| Compound | Space group | Theory | Colour CIELAB (L*) | Colour CIELAB (a*) | Colour CIELAB (b*) | Colour CIELAB (C*) |
|---|---|---|---|---|---|---|
| IrLaCa3 | C2/m | DFT (r2SCAN) | 74 | 5 | 14 | 15 |
| PdYBa2O6 | Fm-3m | DFT (r2SCAN) | 49 | -1 | -12 | 12 |
| Mg3Pt5 | Cmmm | DFT (r2SCAN) | 81 | 1 | -1 | 2 |
| Pt2SrSb2 | I4/mmm | DFT (r2SCAN) | 81 | -6 | 2 | 7 |
| PtMg2Si2 | P4/mbm | DFT (r2SCAN) | 74 | 3 | 4 | 4 |
| Cu4Pt2Pd3 | C2/m | DFT (r2SCAN) | 84 | 1 | 4 | 4 |
| AuCu3-type Sn3Th | - | DFT (r2SCAN) | 85 | 0.00 | 2 | 2 |
| ZnRh3O6 | Cmmm | DFT (r2SCAN) | 56 | 1 | -13 | 13 |
| Sc2RuIn | P4/mmm | DFT (r2SCAN) | 76 | 1 | 3 | 3 |
| Sn3Ni2Ca2 | C2/m | DFT (r2SCAN) | 77 | -2 | 8 | 8 |
| GaPdRh2Sc4 | R-3m | DFT (r2SCAN) | 66 | 6 | 4 | 8 |
| PdMoTiZr | F-43m | DFT (r2SCAN) | 79 | 7 | -6 | 9 |